DFT results

Formula & Space group & Functional & E_inv (r2SCAN, negative for inverted bands) [eV] \\
\hline
Sc2Te3 (scandium(III) telluride) & C2/m, no. 12 & r2SCAN with spin-orbit coupling & 0.15 \\